DFT results

crystal, space group, method, remark, result
Sc4SeS4, C2/m, r²SCAN, -, cell volume (Z = 2) 365.6 Å³
intermetallic FeRhPdMn, I-4m2, PET-OMat-S (machine-learned potential), doubtful: it relaxed to a cell whose proportions differ from the given one's by over 8%, cell volume (Z = 2) 114.2 Å³; volume per atom 14.27 Å³
Ti2Ag4SeSTe4, Cm, BEEF-vdW, -, cell volume 724.8 Å³; number of formula units Z 2; volume per atom 30.20 Å³
L21 InTiNi2, -, r²SCAN, -, cell volume 223.2 Å³; number of atoms in the cell 16
PbCaSSe, R3m, r²SCAN, -, cell volume (hexagonal axes) 318.6 Å³; number of formula units Z 3
rutile GeO2, P42/mnm, GGA-PBEsol, -, cell volume (Z = 2) 56.56 Å³; volume per atom 9.427 Å³
indium gallium aluminum phosphide In2Ga5AlP8, P3m1, PET-MAD-S 1.6 (machine-learned potential), -, cell volume 346.1 Å³; number of formula units Z 1
alpha-GaAgO2, R-3m, HSE, -, "cell volume (hexagonal axes, Z = 3) 144.4 Å³"
tungsten cobalt silicide WCoSi, F-43m, GGA-PBEsol, -, cell volume (Z = 4) 166.3 Å³
palladium boride Pd5B2, C2/c, r²SCAN, -, cell volume 348.3 Å³; number of formula units Z 4
WTaN2, P3m1, r²SCAN, -, cell volume 49.55 Å³; number of atoms in the cell 4
Tl2PbGeS4, P21/c, r2SCAN+rVV10, -, cell volume 842.6 Å³; number of atoms in the cell 32